DFT results

orthorhombic intermetallic VAgAu<sub>4</sub> in #47 by r2SCAN meta-GGA => Fermi-level DOS including spin-orbit effects 0.44 per eV per atom
Au5In2Ge in P1 by r2SCAN meta-GGA => Fermi-level DOS including spin-orbit effects 0.31 per eV per atom
tetragonal lanthanum europium telluride LaEuTe<sub>4</sub> in #99 by r2SCAN+rVV10 => Fermi-level DOS including spin-orbit effects 0.77 per eV per atom
orthorhombic NaOs<sub>2</sub>O<sub>2</sub>Cl<sub>6</sub> in #71 by r2SCAN+rVV10 => Fermi-level DOS including spin-orbit effects 0.33 per eV per atom, cohesive energy per atom with spin-orbit coupling (SOC) 3.93 eV atom⁻¹
triclinic intermetallic Hf<sub>8</sub>Ni<sub>21</sub> in #2 by r2SCAN meta-GGA => Fermi-level DOS including spin-orbit effects 0.64 per eV per atom, cohesive energy per atom with spin-orbit coupling (SOC) 5.43 eV atom⁻¹
monoclinic Y<sub>6</sub>PtP<sub>2</sub>Se<sub>3</sub> in #12 by r2SCAN meta-GGA => Fermi-level DOS including spin-orbit effects 0.51 per eV per atom
orthorhombic intermetallic Sc<sub>2</sub>HfZr<sub>2</sub> in #63 by r2SCAN meta-GGA => Fermi-level DOS including spin-orbit effects 1.42 per eV per atom, cohesive energy per atom with spin-orbit coupling (SOC) 4.97 eV atom⁻¹
monoclinic intermetallic Pd<sub>3</sub>Pt<sub>2</sub>In<sub>2</sub> in #12 by r2SCAN meta-GGA => Fermi-level DOS including spin-orbit effects 0.39 per eV per atom
cubic intermetallic HfCoIrGa in #216 by r2SCAN meta-GGA => Fermi-level DOS including spin-orbit effects 0.27 per eV per atom
hexagonal intermetallic LaPt<sub>3</sub>Ga<sub>2</sub> in #191 by r2SCAN meta-GGA => Fermi-level DOS including spin-orbit effects 0.31 per eV per atom
hexagonal lanthanum tin antimonide La<sub>10</sub>Sn<sub>3</sub>Sb<sub>3</sub> in #189 by r2SCAN meta-GGA => Fermi-level DOS including spin-orbit effects 0.62 per eV per atom
orthorhombic holmium rhenium boride Ho<sub>2</sub>ReB<sub>6</sub> in #55 by r2SCAN meta-GGA => Fermi-level DOS including spin-orbit effects 0.18 per eV per atom
Mg3Au2Zn3 in Cmcm by r2SCAN meta-GGA => Fermi-level DOS including spin-orbit effects 0.31 per eV per atom
cubic intermetallic MgZrPtAu in #216 by r2SCAN meta-GGA => Fermi-level DOS including spin-orbit effects 0.53 per eV per atom
orthorhombic La<sub>5</sub>Sb<sub>4</sub>Te in #71 by r2SCAN+rVV10 => Fermi-level DOS including spin-orbit effects 0.27 per eV per atom
tetragonal intermetallic Hf<sub>2</sub>FeRu in #123 by r2SCAN meta-GGA => Fermi-level DOS including spin-orbit effects 0.26 per eV per atom, cohesive energy per atom with spin-orbit coupling (SOC) 6.18 eV atom⁻¹